Computed values

At the DFT-HSE06 level, BrCl2CsPb (#127) shows a unit cell volume (Z = 2) of 375.0 Å³.